Formula, Space group, Theory, Result
AsHKRb, "Cm, no. 8", r2SCAN with spin–orbit coupling, spin splitting ΔE_VB 19 meV; spin splitting of the conduction band 0.00 meV; CB spin-splitting coefficient α 0.07 eV Å
Cs2Sc2TeSe3, P3m1, r2SCAN with spin–orbit coupling, spin splitting ΔE_VB 0.00 meV; spin splitting of the conduction band 0.00 meV
Ac2Cs3LaTe6, "C2/m, no. 12", r2SCAN with spin–orbit coupling, spin splitting ΔE_VB 0.00 meV; k-linear spin-splitting coefficient of the valence band 0.00 eV Å; spin splitting of the conduction band 0.00 meV; CB spin-splitting coefficient α 0.00 eV Å
Cs2O12SrV4, "P4/mmm, no. 123", r2SCAN with spin–orbit coupling, spin splitting ΔE_VB 0.00 meV; k-linear spin-splitting coefficient of the valence band 0.00 eV Å; spin splitting of the conduction band 0.00 meV; CB spin-splitting coefficient α 0.00 eV Å
BrGeI2Rb, "Cm, no. 8", r2SCAN with spin–orbit coupling, spin splitting ΔE_VB 0.00 meV; k-linear spin-splitting coefficient of the valence band 0.27 eV Å; spin splitting of the conduction band 27 meV; CB spin-splitting coefficient α 0.93 eV Å
NaCu2NbS4, Ama2, r2SCAN with spin–orbit coupling, spin splitting ΔE_VB 0.00 meV; spin splitting of the conduction band 0.00 meV
CdF16H4Sb2, "P-1, no. 2", r2SCAN with spin–orbit coupling, spin splitting ΔE_VB 0.00 meV; k-linear spin-splitting coefficient of the valence band 0.00 eV Å; spin splitting of the conduction band 0.00 meV; CB spin-splitting coefficient α 0.00 eV Å
F8O5Sb6, "P1, no. 1", r2SCAN with spin–orbit coupling, spin splitting ΔE_VB 0.00 meV; spin splitting of the conduction band 32 meV; CB spin-splitting coefficient α 0.20 eV Å
Br8LaRbSr2, "P2/m, no. 10", r2SCAN with spin–orbit coupling, spin splitting ΔE_VB 0.00 meV; k-linear spin-splitting coefficient of the valence band 0.00 eV Å; spin splitting of the conduction band 0.00 meV; CB spin-splitting coefficient α 0.00 eV Å
Ag3F7Te, "Cmc21, no. 36", r2SCAN with spin–orbit coupling, spin splitting ΔE_VB 33 meV; k-linear spin-splitting coefficient of the valence band 0.18 eV Å; spin splitting of the conduction band 29 meV; CB spin-splitting coefficient α 0.12 eV Å
KPaPtTe3, "Cmcm, no. 63", r2SCAN with spin–orbit coupling, spin splitting ΔE_VB 0.00 meV; k-linear spin-splitting coefficient of the valence band 0.00 eV Å; spin splitting of the conduction band 0.00 meV; CB spin-splitting coefficient α 0.00 eV Å
Bi3FO4, "P2/c, no. 13", r2SCAN with spin–orbit coupling, spin splitting ΔE_VB 0.00 meV; k-linear spin-splitting coefficient of the valence band 0.00 eV Å; spin splitting of the conduction band 0.00 meV; CB spin-splitting coefficient α 0.00 eV Å